Crystal & Space group & Case & Theory & Surface electron affinity (semilocal DFT) [eV] & Surface ionization potential (semilocal DFT) [eV] \\
\hline
SiS2 & P42/nmc & (001)-oriented surface & r2SCAN+rVV10 & 3.98 & 5.82 \\